{"compound": "ScCrFeCoO6", "space_group": "R3, no. 146", "method": "r²SCAN", "unit cell volume (hexagonal axes, 30 atoms) [Å³]": 297.0}
{"compound": "bcc elemental iron", "space_group": "Im-3m, no. 229", "method": "optB86b-vdW", "unit cell volume (2 atoms) [Å³]": 22.12}
{"compound": "Ca2Zn3", "space_group": "P-3m1", "method": "PBEsol+D3(BJ)", "unit cell volume (5 atoms) [Å³]": 116.5}
{"compound": "Pb5CdSeTe5", "space_group": "P3m1", "method": "HSE06", "unit cell volume (Z = 1) [Å³]": 390.6, "volume per atom [Å³]": 32.55}